monoclinic Cu<sub>2</sub>HgGeTeS<sub>3</sub> (space group Cm, no. 8) by HSE06+D3 -> unit-cell volume (Z = 2) 338.2 Å³
trigonal selenium (space group P3<sub>1</sub>21, no. 152) by rVV10 -> conventional cell volume (3 atoms) 80.29 Å³